| Crystal | Symmetry | Method | Result |
|---|---|---|---|
| RbCsBr2 | R-3m | PBEsol | volume of the unit cell (hexagonal axes) 520.1 Å³; number of formula units Z 3 |
| FrCuAs | C2/m | PET-MAD-S 1.6 (machine-learned potential) | volume of the unit cell 382.9 Å³; number of atoms in the cell 12 |
| Ti5Ga | Cmmm | HSE06 | volume of the unit cell 198.8 Å³; number of formula units Z 2; volume per atom 16.57 Å³ |
| MgNb2Si | Cm | r2SCAN | unit cell volume (160 atoms) 2867 Å³; volume per atom 17.92 Å³ |
| Au2CdSiS4 | I-42m | HISS | unit cell volume (16 atoms) 347.2 Å³; volume per atom 21.70 Å³ |
| V2Pt3Zn | P4/mmm | MACE-MPA-0 (machine-learned potential) | cell volume (6 atoms) 85.98 Å³ |
| Mg3Rh4Ga | P4/mmm | r2SCAN | unit cell volume 114.5 Å³; number of formula units Z 1; volume per atom 14.31 Å³ |
| LuNiC2 | Amm2 | PBE | unit-cell volume (Z = 2) 93.04 Å³ |
| TiHf2NbC4 | R3m | r2SCAN | unit-cell volume (hexagonal axes) 278.1 Å³; number of formula units Z 3 |
| Eu2Pd2Ag | C2/c | HSE06 | volume of the conventional unit cell (Z = 4) 483.2 Å³; volume per atom 24.16 Å³ |
| ScBiO3 | R3c | MACE-MPA-0+D3(BJ) (machine-learned potential) | conventional cell volume (hexagonal axes, 30 atoms) 415.5 Å³ |
| Pa2OsAs | R-3m | r2SCAN | unit cell volume (hexagonal axes) 283.4 Å³; number of formula units Z 3; volume per atom 23.62 Å³ |
| Cd3Zn3SeTe5 | P2/m | r2SCAN | volume of the conventional unit cell (12 atoms) 304.4 Å³ |
| PdAuIn2 | P-3m1 | rSCAN | volume of the conventional unit cell (Z = 1) 85.34 Å³; volume per atom 21.34 Å³ |
| Li2ZnGeSe4 | I-4 | r2SCAN+rVV10 | unit cell volume 367.4 Å³; number of atoms in the cell 16 |
| Sc3InO6 | Pcca | HSE06 | cell volume 972.8 Å³; number of formula units Z 8 |
| hexagonal Ni2In | - | LDA | unit-cell volume (Z = 2) 77.64 Å³; volume per atom 12.94 Å³ |
| V2CPb | P6_3/mmc | HSE06 | conventional cell volume (8 atoms) 113.2 Å³ |
| SnSi7 | Pmm2 | GFN1-xTB (tight binding) | unit cell volume 183.5 Å³; number of formula units Z 1 |
| NaLi2AgI4 | I-4 | r2SCAN | cell volume (16 atoms) 577.3 Å³ |
| PtGaSn | F-43m | r2SCAN | cell volume V 239.9 Å³; number of formula units Z 4 |
| CrWP8 | C2 | PET-OMat-S (machine-learned potential) | cell volume (20 atoms) 313.3 Å³ |
| CaAu2Se2 | P-3m1 | PET-OMAD-S (machine-learned potential) | unit-cell volume (Z = 1) 118.2 Å³ |
| Ti2BN | Cmcm | r2SCAN | volume of the conventional unit cell (Z = 4) 162.1 Å³; volume per atom 10.13 Å³ |